Simulation summary

crystal; symmetry; case; theory; remark; result
F₆Ni₂Pd; P-31m; at 600 K; r²SCAN+U; -; "frequency below which heat is carried (50%) 66 cm-1; frequency below which heat is carried (90%) 160 cm-1"
K2NaGaBr4; P2/m; -; r²SCAN+rVV10; -; "field gradient Vzz (Na) 0.151 ×10²¹ V/m²; field gradient's asymmetry (Na) 0.14; quadrupole coupling size (Na) 0.379 MHz; highest NQR line (Na) 0.190 MHz; field gradient Vzz (Ga) 0.39 ×10²¹ V/m²; field gradient's asymmetry (Ga) 0.75"
O₅V₂; Cc; -; r2SCAN meta-GGA; -; "powder d 15.1 pm/V; largest d with pump and harmonic polarised alike 25.7 pm/V; Miller ratio 0.204 pm/V"
AgCdInS3; Cm; holes; r²SCAN with spin–orbit coupling; The undoped crystal's own electrons and holes change the coefficient by 10 μV/K or more up to 10¹⁸ per cm³ at 600 K and up to 10¹⁹ at 900 K, and the second set's often at heavier doping and lower temperature too. Those values, of which some even have their sign reversed, hang on the gap, and on giving electrons and holes the same relaxation time. r2SCAN usually makes a gap too narrow. HSE06 gives these bands a gap of 1.25 eV; "Seebeck coefficient at 600 K (doping 1e+18 per cm³) 587 μV/K; Seebeck coefficient at 600 K (doping 1e+19 per cm³) 451 μV/K; Seebeck coefficient at 600 K (doping 1e+20 per cm³) 254 μV/K; Seebeck coefficient at 600 K (doping 1e+21 per cm³) 75 μV/K"
CaIn₄Ir; Pmma; -; r2SCAN meta-GGA; -; states at Fermi level with spin-orbit coupling 0.22 per eV per atom
Au₂CaGe₂; I4/mmm; -; r2SCAN meta-GGA; metallic, and in good metals electrons carry most of the heat; "bulk over shear modulus 4.48; longitudinal sound speed 3.42 km/s; transverse sound speed 1.42 km/s; mean sound speed 1.61 km/s; Debye temperature 175 K; minimum lattice thermal conductivity 0.47 W/(m K)"
V5InB2; Immm; -; r2SCAN meta-GGA; -; bulk modulus 176 GPa
Fe₂NbSb₂V; Pm; -; r2SCAN meta-GGA; -; "elastic constant (C11) 213 GPa; elastic constant (C12) 101 GPa; elastic constant (C13) 51.9 GPa; elastic constant (C22) 219 GPa; elastic constant (C23) 52.6 GPa; elastic constant (C33) 264 GPa"